[MS2] orthorhombic GeOHCl (space group Pmm2): cell volume V (4 atoms) = 60.56 Å³
[DFT (r2SCAN)] hexagonal close-packed aluminum: volume of the unit cell (2 atoms) = 32.06 Å³, volume per atom = 16.03 Å³
[DFT-PBE] monoclinic EuGd3C2Cl3 (space group P21/m): conventional cell volume (Z = 2) = 418.5 Å³
[r2SCAN+rVV10] monoclinic W2Mo2Te5Se3 (space group Pm): conventional cell volume = 287.5 Å³, number of formula units Z = 1
[r2SCAN+rVV10] hexagonal Lu2OsIr3 (space group P63/mmc): conventional cell volume = 205.0 Å³, number of formula units Z = 2, volume per atom = 17.08 Å³
[DFT (r2SCAN)] orthorhombic TaNbO5 (space group Pmc21): unit cell volume (Z = 2) = 241.5 Å³
[HSEsol] orthorhombic osmium diantimonide (OsSb2) (space group Pnnm): unit cell volume (Z = 2) = 124.9 Å³
[r2SCAN+U] orthorhombic CoPtRh2O6 (space group Cmmm): volume of the unit cell (Z = 2) = 219.4 Å³
[r2SCAN+rVV10] orthorhombic barium zinc fluoride (BaZnF4) (space group Cmc21): conventional cell volume = 347.5 Å³, number of formula units Z = 4
[BEEF-vdW] rhombohedral LuH2Br (space group R-3m): unit cell volume (hexagonal axes, Z = 6) = 375.2 Å³, volume per atom = 15.63 Å³
[r2SCAN+rVV10] trigonal PdCrSe3 (space group P-3): volume of the unit cell (30 atoms) = 603.3 Å³
[PBE+D3(BJ)] rhombohedral HgZnSeTe (space group R3m): volume of the conventional unit cell (hexagonal axes) = 348.3 Å³, number of formula units Z = 3, volume per atom = 29.03 Å³
[r2SCAN+rVV10] trigonal Ga2Te (space group P-3m1): unit-cell volume (Z = 2) = 165.4 Å³, volume per atom = 27.56 Å³
[r2SCAN+rVV10] orthorhombic Hg2CdS3 (space group Cmc21): conventional cell volume (24 atoms) = 610.1 Å³
[DFT-PBE] tetragonal PrRe2Os2B4 (space group P-4): volume of the unit cell (Z = 2) = 236.2 Å³
[DFT (LDA)] SrAg2Se2 (space group P-3m1): volume of the conventional unit cell = 115.7 Å³, number of atoms in the cell = 5